First-principles data

Formula & Symmetry & Case & Method & Result \\
\hline
Ca$_{2}$N$_{2}$F & C2/c & evaluated at temperature T = 300 K & r2SCAN meta-GGA & frequency at 50% cumulative lattice thermal conductivity for 100 nm grains 102 1/cm; frequency at 90% cumulative lattice thermal conductivity for 100 nm grains 223 1/cm \\
ZnFe(O$_{2}$)F$_{5}$ & Imma & - & HSE06 hybrid DFT & size of the largest magnetic moment inside any iron atomic sphere 4.13 μB; size of the largest magnetic moment inside any oxygen atomic sphere 0.56 μB \\
Na2Pt(OH)6 & P-3 & electrons & r2SCAN + spin-orbit coupling & thermoelectric power (TEP) at 600 K with doping of 1e+18 per cubic centimetre -748 uV/K; thermoelectric power (TEP) at 600 K with doping of 1e+19 per cubic centimetre -549 uV/K; thermoelectric power (TEP) at 600 K with doping of 1e+20 per cubic centimetre -352 uV/K; thermoelectric power (TEP) at 600 K with doping of 1e+21 per cubic centimetre -164 uV/K \\
C$_{10}$H$_{14}$Cl$_{4}$ & P2$_{1}$ & - & r2SCAN+rVV10 shifted to the HSE06 gap & n(0) 1.68; optical dielectric constant 2.84; n at 589 nm 1.70; Δn (long-wavelength limit) 0.117; birefringence at 589 nm 0.126; Abbe number V$_{d}$ 49 \\